Calculated properties

With r2SCAN+rVV10, we obtain for Y4N2Te3 (P21/c) an energy separation ΔE to the next valence band of 0.15 eV.